According to HSE06, Au$_2$PdSn [P4/mmm, no. 123] has a computed bandgap of 0.00 eV. According to r²SCAN+U, CrCu$_2$O$_4$Sc [P-3m1, no. 164] has a computed bandgap of 1.89 eV. At the r²SCAN+rVV10 level, R-3m RbLaSe2(0001) on P63/mmc MoSe2(0001) shows an interface separation energy of 0.223 J/m2, a shortest nearest-neighbour distance across the interface of 3.44 Å and a dipole-induced potential shift at the interface of -1.98 eV. According to r²SCAN+rVV10, the orthorhombic SrSn(010)/rock-salt MgO(100) interface (remark: this method failed a lab check: work of separation) has an interface separation energy of 0.465 J/m2. According to PBEsol with spin–orbit coupling, LaPt5 [P6/mmm] has a relative increase in electrical resistivity with temperature at 300 K of 0.35 % per K, a volume resistivity at 77 K of 6.3 uOhm cm, an electrical resistivity ρ at 300 K of a 8 nm wire oriented along the most favourable of the three axes of 24 uOhm cm, a current-weighted carrier mean free path ℓ (300 K) of 4.3 nm, a τ$_{Drude}$ (300 K) of 9.4 fs and a κ$_e$ (Wiedemann–Franz, 300 K) of 24 W/(m·K). At the r2SCAN level, Mg$_2$Pt$_2$Zn$_3$ [C2/m, no. 12] shows an imaginary dielectric function ε$_2$ (interband only) at 3 eV of 13 and an imaginary dielectric function ε$_2$ (interband only) at 5 eV of 6.6. According to r²SCAN+rVV10, FIO$_2$ [P2$_1$2$_1$2$_1$, no. 19] (remark: without LO-TO splitting) has a highest phonon wavenumber at q = 0 (without LO–TO splitting) of 849 cm-1. According to r²SCAN+rVV10, Hg$_2$LaTe [Cmcm, no. 63] has a bulk modulus of 54 GPa. At the r²SCAN+rVV10 level, the (001) surface of C4H4CdN4O6 [P21/c] (ending in H (out of HO) over H (out of HN), N, C, N, CH (out of CHO), C, H, C, C, H, C, CHO, N, O, C, N, HN, HO, O, N, Cd, O, 2 O, O, Cd, N, O, HO, HN, N, C, O, N and CHO, from the bulk band edges) shows a surface IP of 6.59 eV. According to vdW-DF2, Hf6NiAs2 [P-62m] (on the lattice of Ti6NiAs2) has a density of states within about 0.2 eV of the Fermi energy of 0.623 states/eV per atom. According to r²SCAN+rVV10, KAuTe2 [P4/mbm] has a V/N of 32.7 Å³ per atom. According to HSE06 with spin–orbit coupling, AlBiCu$_2$Se$_4$ [I-42m, no. 121] has a Seebeck coefficient α at 300 K without doping of 234 uV/K, a Seebeck coefficient α at 600 K without doping of 138 uV/K and a Seebeck coefficient α at 900 K without doping of 95 uV/K. According to r2SCAN, CaFeGe$_2$Pd [I-4m2, no. 119] has a G-modulus of 42.4 GPa, an E-modulus of 110 GPa, a Poisson's ratio ν of 0.30, a theoretical density of 6.35 g/cm^3, a modulus of hydrostatic compression of 90.7 GPa and a universal anisotropic index of 0.09. At the r²SCAN+U level, BiCrWO6 [P42nm] (at 600 K) shows a cubic-to-harmonic force ratio in percent at classical thermal displacements of 20, a percent 4-phonon contribution to τ⁻¹ of heat-carrying phonons of 19 and a Wigner coherence term as a percentage of total κ$_L$ of 40. At the HSE06 level, FeGeO$_4$Zn [P4$_1$22, no. 91] shows a computed bandgap of 1.70 eV. According to PBE0, InO$_4$V [Cmcm, no. 63] has a computed bandgap of 5.60 eV.